Computed values

TaZrTiSe6 (space group P3m1, #156) by rVV10 -> cell volume V (Z = 1) 213.3 Å³, volume per atom 23.70 Å³
Ti4La2NaKO12 (space group Imm2, #44) by MACE-MPA-0 (machine-learned potential) -> volume of the conventional unit cell 485.3 Å³, number of atoms in the cell 40, volume per atom 12.13 Å³
L12 In3Y by DFT (PBEsol) -> cell volume V 94.41 Å³, number of formula units Z 1
Fe4ULiP4 (space group Cmmm, #65) by r2SCAN meta-GGA -> cell volume (Z = 2) 258.1 Å³, volume per atom 12.91 Å³
AlInSb2 (space group P-4m2, #115) by DFT-LDA -> conventional cell volume 124.3 Å³, number of formula units Z 1
Nb4InZnC2 (space group P-6m2) by MACE-MPA-0 (machine-learned potential) -> unit cell volume (8 atoms) 124.6 Å³
RuFeMnO6 (space group Pmn2_1, #31) by r2SCAN+U -> cell volume (Z = 2) 181.8 Å³
AuXeF3 (space group Cm) by r2SCAN+D4 -> unit cell volume 205.1 Å³, number of formula units Z 2
Bi2ZrSc (space group Pmma, #51) by r2SCAN+rVV10 -> cell volume V 217.0 Å³, number of formula units Z 2
In2ScLaO6 (space group P-6m2) by MACE-MPA-0 (machine-learned potential) -> unit-cell volume 150.9 Å³, number of formula units Z 1, volume per atom 15.09 Å³
AgZn2GaSe4 (space group I-4) by r2SCAN meta-GGA -> conventional cell volume 380.3 Å³, number of formula units Z 2
SnO2 (space group P3_121, #152) by PW91 -> unit-cell volume (9 atoms) 165.1 Å³
alpha-cristobalite SiO2 by PBEsol+D3 -> cell volume (12 atoms) 144.9 Å³
CaLi4N2 (space group I4_1/amd, #141) by DFT (PBEsol) -> volume of the conventional unit cell (Z = 4) 353.7 Å³
RhSrF6 (space group R-3, #148) by r2SCAN meta-GGA (remark: doubtful: two programs disagree under PBEsol) -> unit cell volume (hexagonal axes) 371.5 Å³, number of atoms in the cell 24, volume per atom 15.48 Å³
AmY3Ge3 (space group R3c, #161) by r2SCAN meta-GGA -> unit cell volume (hexagonal axes) 1054 Å³, number of atoms in the cell 42
Sn2AuCu2Ag (space group I4mm, #107) by r2SCAN meta-GGA -> cell volume (12 atoms) 218.4 Å³
AlGa5N6 (space group Cm, #8) by GFN1-xTB (tight binding) -> volume of the conventional unit cell 308.4 Å³, number of atoms in the cell 24
4H-Ge (space group P6_3/mmc, #194) by DFT (PBE) -> unit cell volume (8 atoms) 192.5 Å³
NbAlPb2O6 (space group Fm-3m, #225) by r2SCAN meta-GGA -> unit cell volume 483.2 Å³, number of formula units Z 4
Cs2OHBr (space group P2_1/m, #11) by r2SCAN+rVV10 -> unit cell volume (10 atoms) 296.4 Å³
Hg2Ge2AsP3 (space group C2, #5) by r2SCAN+rVV10 -> conventional cell volume (16 atoms) 364.8 Å³
HgAuCsTe2 (space group Cmme, #67) by DFT (PBEsol) -> volume of the unit cell (20 atoms) 719.2 Å³, volume per atom 35.96 Å³
Ga7P2Bi4Sb (space group R3m, #160) by r2SCAN meta-GGA -> unit cell volume (hexagonal axes) 1176 Å³, number of atoms in the cell 42